Na5InS4 in P21/m, point defect Zn(In), substituted fraction x = 1/4
functional: DFT-HSE06
remark: doubtful: it includes the strain energy of another functional's geometry
energy of substitution: 1.9 eV

Sc5Hf3N8 in R-3m, point defect S(N) (next to 3 Hf and 3 Sc), substituted fraction x = 1/16
functional: DFT-r2SCAN
energy of substitution: 2.7 eV